DFT results

Calculations on nickeline (nickel arsenide) (P6_3/mmc) with DFT-LDA yield a unit cell volume of 53.99 Å³, a number of atoms in the cell of 4 and a volume per atom of 13.50 Å³.

Calculations on beta-erbium disilicate with GGA-PBE yield a cell volume (Z = 2) of 287.5 Å³.

With GGA-PBEsol, we obtain for trigonal Sn6CuAu3Ni2 (P-31c) a conventional cell volume of 468.3 Å³ and a number of formula units Z of 2.

Calculations on monoclinic BiMgSbF8 (Cm) with DFT-LDA yield a unit cell volume of 299.6 Å³, a number of formula units Z of 2 and a volume per atom of 13.62 Å³.